At the r²SCAN+rVV10 level, Fm-3m Cu(111) on Fm-3m Co(111) shows a W_sep of 4.19 J/m2, a d_min (film–substrate) of 2.53 Å and a work function of Cu minus that of Co of -0.190 eV.

According to r2SCAN, SnRuSbO6 (P42nm) (evaluated at temperature T = 300 K) has a wavenumber below which modes carry 50% of the heat in a polycrystal with 100 nm grains of 118 cm-1 and a wavenumber below which modes carry 90% of the heat in a polycrystal with 100 nm grains of 249 cm-1.

At the r²SCAN+U level, Fe5Cr(PO4)6 (C2/m) shows a maximum local magnetic moment of 3.99 Bohr magnetons, a net magnetization of 0.06 T and a FM stabilisation energy against the most favourable competing order of -18 meV per magnetic atom.

According to r2SCAN, Mo2CrB2 (Immm) has a Mo 4d partial density of states at the Fermi level per eV per Mo atom of 0.64, a Cr 3d partial density of states at the Fermi level per eV per Cr atom of 1.33 and a B 2p partial density of states at the Fermi level per eV per B atom of 0.078.

According to r2SCAN, PrNiP (P63/mmc) has a Pr 5d partial density of states at the Fermi level per eV per Pr atom of 1.02, a Ni 3d partial density of states at the Fermi level per eV per Ni atom of 0.44 and a P 3p partial density of states at the Fermi level per eV per P atom of 0.23.

According to HSE06, Sr2CoInO5 (Cmc21) has a calculated VBM–CBM gap of 3.29 eV.

According to r²SCAN+rVV10, PrPt2(110) on NdPt2(110) has a W_sep of 3.80 J/m2, a d_min (film–substrate) of 2.73 Å and a work function of PrPt2 minus that of NdPt2 of 0.432 eV.

At the r2SCAN level, RbNaAg2Se2 (C2/m) shows an electron effective mass of 0.52 mₑ.

According to r2SCAN, Pd2PtGe4 (C2/m) has a shear modulus G of 52.4 GPa, an elastic modulus of 138 GPa, a Poisson's coefficient ν of 0.32, a density of 9.67 g/cc, a K of 120 GPa and a universal anisotropy index A^U of 1.3.

According to r2SCAN, Cu2AlSeS2 (Cc) has an elastic tensor component C44 of 21.5 GPa, an elastic tensor component C55 of 25.9 GPa, an elastic tensor component C66 of 33.7 GPa, an elastic tensor component C15 of 10.5 GPa, an elastic tensor component C25 of -12.2 GPa and an elastic tensor component C35 of -1.6 GPa.

At the r²SCAN+rVV10 level, Sr2LaAgSe4 (P2/m) shows a shear modulus G of 24.3 GPa, an elastic modulus of 63.1 GPa, a Poisson's coefficient ν of 0.30, a density of 5.40 g/cc, a K of 52.5 GPa and a universal anisotropy index A^U of 0.44.

According to r2SCAN, Mn3Pd4Pt (Cmmm) (remark: metallic, and in good metals electrons carry most of the heat) has a B/G of 2.36, a speed of sound (longitudinal) of 4.73 km s⁻¹, a transverse elastic wave velocity v_t of 2.46 km s⁻¹, a Debye sound velocity v_D of 2.76 km s⁻¹, a Debye temperature (Θ_D) of 334 K and a minimum lattice thermal conductivity of 0.89 W m-1 K-1.